Simulation summary

BEEF-vdW run on Fr2MoCuI6 (Fm-3m), at 0.5 GPa (remark: not the ground state) finished: maximum spin magnetic moment on a single atom = 2.538 μ_B
DFT (r2SCAN) run on PuCl3, two-dimensional crystal finished: maximum spin magnetic moment on a single atom = 4.708 μ_B